DFT results

Task: estimate the PET-MAD-S 1.6 (machine-learned potential) result for Al₃Cu (I4/mmm, No. 139).
Answer: cell volume V (8 atoms) 116.4 Å³

Task: estimate the optPBE-vdW result for Ir2SnGeSe8 (P-1).
Answer: conventional cell volume (12 atoms) 285.9 Å³